Calculations on ZnNiTe (space group F-43m, #216) with r²SCAN+rVV10 yield a unit-cell volume (Z = 4) of 209.2 Å³.
Calculations on Ni4W3NbGe4 (space group Pm, #6) with PBEsol yield a conventional cell volume of 161.1 Å³, a number of atoms in the cell of 12 and a volume per atom of 13.42 Å³.